LiGaRh4O8 [No. 216]
functional: r2SCAN with spin–orbit coupling
remark: The undoped crystal's own electrons and holes change the coefficient by 10 μV/K or more up to 10¹⁹ per cm³ at 900 K, and the second set's often at heavier doping and lower temperature too. Those values, of which some even have their sign reversed, hang on the gap, and on giving electrons and holes the same relaxation time. r2SCAN usually makes a gap too narrow. HSE06 gives these bands a gap of 2.67 eV; The holes are so heavy that they may hop rather than move in bands, which the calculation assumes
intrinsic carrier concentration at 900 K: 4.8e+17 per cm³

Zn3Mn2Ta4O16 [No. 1]
functional: r2SCAN+U
Pugh's ductility index (B/G): 2.83
longitudinal elastic wave velocity (vl): 4.99 km s⁻¹
speed of sound (transverse waves): 2.45 km s⁻¹
average acoustic velocity: 2.75 km s⁻¹
Debye temperature θD: 362 K
κL,min: 1.1 W/m-K

Fr2Mn2BrCl5 [No. 38], +2.4% uniaxial strain along [100], other dimensions held
functional: RS-DDH
remark: not the ground state
calculated energy band gap: 5.8 eV

In2MoSbO8 [No. 65]
functional: r2SCAN+U and HSE06
static dielectric constant: 18